Simulation summary

r2SCAN+rVV10 predicts that the (110) surface of C6H18N2O6S2Zn (C2/c) (ending in H over C, O (out of HO), H (out of HO), Zn and S, from the bulk band edges) has a surface electron affinity of 1.2 eV.
r²SCAN gives TlTiO(PO4) (Pnna, orthorhombic) a mean Bader charge (Tl) of 0.85 e, a mean Bader charge (Ti) of 2.40 e, a mean Bader charge (P) of 3.88 e and a mean Bader charge (O) of -1.43 e.